Computed values

formula, symmetry, functional, remark, result
RbAs, P2_12_12_1, r²SCAN, signs depend on the cell's orientation, second-harmonic generation coefficient d14 -4.84 pm/V
SnAuLa3S7, P6_3, r²SCAN, signs depend on the cell's orientation, second-harmonic generation coefficient d31 -8.10 pm/V; second-harmonic generation coefficient d33 1.60 pm/V
Cd2Si2AsP3, C2, r²SCAN, signs depend on the cell's orientation, second-harmonic generation coefficient d23 70.9 pm/V; second-harmonic generation coefficient d16 -67.2 pm/V; second-harmonic generation coefficient d14 50.4 pm/V; second-harmonic generation coefficient d22 1.20 pm/V
SnMgAsP, I2_12_12_1, r²SCAN, signs depend on the cell's orientation, second-harmonic generation coefficient d14 74.7 pm/V